DFT results

InGa2AlAs4 (space group Pmm2), Si substituting for Ga (site 1 of 2), 1 in 8 by HSE => calculated max. energy gap near E_F 1.062 eV, calculated gap between the highest occupied and lowest unoccupied levels 0.000 eV
amorphous In₃₄.₈Al₂.₄Si₂.₄O₆₀.₅ by r2SCAN+rVV10 (remark: a learned potential made the glass) => mass per unit volume 6.45 g cm⁻³